Computed values

With r²SCAN+rVV10, we obtain for CaLa2Se4 (space group I-42d) a shortest Ca–Se bond length of 2.99 Å and a shortest La–Se bond length of 3.01 Å. With r2SCAN meta-GGA, we obtain for tetragonal Ag3Hf (space group P4/nmm, #129) a closest Ag–Ag contact distance of 2.87 Å and a closest Hf–Hf contact distance of 3.03 Å.